Simulation summary

Task: estimate the r2SCAN result for WFeSi in F4̄3m, no. 216.
Answer: theoretical density 10.62 g/cc, E_compound − E_competing phases 97 meV atom⁻¹ and crystal binding energy relative to isolated atoms 5.93 eV/atom

Q: What does r²SCAN+rVV10 give for Ba₂HfO₄ in I4/mmm, no. 139?
A: The theoretical density is 7.42 g/cc, the E_compound − E_competing phases is -9 meV atom⁻¹ and the crystal binding energy relative to isolated atoms is 6.71 eV/atom.

Task: estimate the r2SCAN result for Sr5MnO6 in Pca21.
Answer: theoretical density 4.82 g/cc, E_compound − E_competing phases 78 meV atom⁻¹ and crystal binding energy relative to isolated atoms 5.18 eV/atom

Task: estimate the HSE06 result for Cs2AgBiBr6 in Fm-3m (+1% biaxial strain in the (001) plane).
Answer: theoretical density 4.696 g/cc, average distance from each atom to its closest neighbor 3.078 angstrom, min. Ag–1NN distance 2.804 angstrom, distance from Ag to its farthest first-shell neighbor 2.902 angstrom and strain along the (001) plane normal -0.883 %

Task: estimate the r²SCAN+rVV10 result for Li₂(NH₃)₈Te₂ in P1̄, no. 2.
Answer: theoretical density 1.88 g/cc, E_compound − E_competing phases -30 meV atom⁻¹ and crystal binding energy relative to isolated atoms 3.30 eV/atom

Task: estimate the r2SCAN result for CdZnSi2P4 in I-4.
Answer: theoretical density 3.70 g/cc, E_compound − E_competing phases 14 meV atom⁻¹ and crystal binding energy relative to isolated atoms 3.51 eV/atom

Experimentally, ZnTe (F-43m) has a density of 5.636 g/cm³ (zincblende) and a cohesive energy of 109 kcal/mol.
Task: estimate the r²SCAN+rVV10 result for cubic zinc telluride.
Answer: theoretical density 5.70 g/cc, E_compound − E_competing phases -363 meV atom⁻¹ and crystal binding energy relative to isolated atoms 2.63 eV/atom

Experimentally, LaSb (Fm-3m) has a cohesive energy of 913 kJ/mol (heats of formation).
Q: What does r2SCAN give for rock-salt lanthanum antimonide?
A: The theoretical density is 6.12 g/cc, the E_compound − E_competing phases is -291 meV atom⁻¹, the crystal binding energy relative to isolated atoms is 4.77 eV/atom and the electronic DOS g(EF) is 0.06 per eV per atom.